Computed values

## lead uranate (space group Pbcm), substitutional Cl on the O site, Wyckoff position 8e at (0.3, 0.09, 0.58)
r2SCAN with HSE06 band edges results
zero phonon line (hole capture at charge 0): 1.69 eV
relaxation energy (hole capture at charge 0): 0.72 eV
mean phonon energy (hole capture at charge 0): 77 meV
lower bound on the Huang Rhys factor (hole capture at charge 0): 9.4
classical barrier to nonradiative capture (hole capture at charge 0): 0.32 eV
emission peak if radiative (hole capture at charge 0): 0.96 eV

## CuMg2TeO6 (space group P1)
r2SCAN and HSE06 results
remark: signs depend on the cell's orientation
piezoelectric strain coefficient (d11): 0.7 pC/N
piezoelectric strain coefficient (d12): 0.3 pC/N
piezoelectric strain coefficient (d13): 0.7 pC/N
piezoelectric strain coefficient (d14): -4.8 pC/N
piezoelectric strain coefficient (d15): 0.1 pC/N
piezoelectric strain coefficient (d16): -2.2 pC/N

## TaW (space group Cmme)
PBEsol results
volume: 16.5 Å³ per atom

## SrCaZnP2 (space group Cmc2_1)
r²SCAN results
remark: signs depend on the cell's orientation
piezoelectric strain coefficient (d15): 3.3 pC/N
piezoelectric strain coefficient (d24): 11.7 pC/N
piezoelectric strain coefficient (d31): 2.1 pC/N
piezoelectric strain coefficient (d32): 17.3 pC/N
piezoelectric strain coefficient (d33): -27.8 pC/N

## InGa2AsSb2 (space group Imm2), substitutional Si on the As site, 20% Si doping
HSE06 results
calculated gap between filled and empty levels: 0.000 eV

## Cu on BAs(110)
r2SCAN with HSE06 band edges results
remark: this method failed a lab check: a barrier's change between two contacts on one III–V crystal; this method failed a lab check: a barrier's change between two nitrides or other such compounds on Si or Ge
electron barrier: 1.46 eV
hole barrier: 0.30 eV

## RbHTeOF4 (space group C2/c)
r2SCAN shifted to the HSE06 gap results
refractive index at 589 nm (nearly perpendicular to the bc plane): 1.54
refractive index at 589 nm (along b): 1.57
refractive index at 589 nm (at 5° from c): 1.58

## Ca2Rh2Tl3 (space group C2/m)
r²SCAN results
states at the Fermi level: 0.36 per eV per atom

## CaTi2TeO8 (space group C2/m)
r2SCAN shifted to the HSE06 gap results
refractive index at 589 nm (along a): 1.98
refractive index at 589 nm (along b): 2.08
refractive index at 589 nm (perpendicular to the ab plane): 2.18

## BaTc2O8 (space group C2/m)
r²SCAN results
nearest neighbours (Tc–O): 1.70 Å
nearest neighbours (Ba–O): 2.74 Å

## rubidium permanganate (space group Pnma)
r²SCAN results
energy above hull: 12 meV/atom
cohesive energy: 4.13 eV/atom
density: 3.31 g/cm³
experiment: density = 3.24 g/cm³

## ordered Mg0.5Hg0.5S (31-3) (space group Cm), terminated by MgHgS2 over MgHgS2, from the bulk band edges
r²SCAN results
surface electron affinity: 4.61 eV